[r2SCAN] Ba3PdPt [C2/m]: energy above hull = 42 meV/atom, cohesive energy = 3.81 eV/atom, states at Fermi level = 0.48 per eV per atom, unenhanced Sommerfeld coefficient = 5.70 mJ/(mol K²), density = 6.11 g/cm³, formation energy with spin-orbit coupling = -0.594 eV/atom
[r2SCAN] hafnium zinc carbide (Hf3Zn3C) [Fd-3m]: energy above hull = 0.0 meV/atom, cohesive energy = 4.99 eV/atom, states at Fermi level = 0.58 per eV per atom, unenhanced Sommerfeld coefficient = 9.52 mJ/(mol K²), density = 11.33 g/cm³, formation energy with spin-orbit coupling = -0.544 eV/atom
[r2SCAN] BaCaMg2In2 intermetallic [P-3m1]: energy above hull = 9 meV/atom, cohesive energy = 2.48 eV/atom, states at Fermi level = 0.48 per eV per atom, unenhanced Sommerfeld coefficient = 6.78 mJ/(mol K²), density = 4.03 g/cm³
[r2SCAN] La3Cu2Au intermetallic [P-3m1]: energy above hull = 63 meV/atom, cohesive energy = 4.18 eV/atom, states at Fermi level = 0.73 per eV per atom, unenhanced Sommerfeld coefficient = 10.38 mJ/(mol K²), density = 8.09 g/cm³, formation energy with spin-orbit coupling = -0.360 eV/atom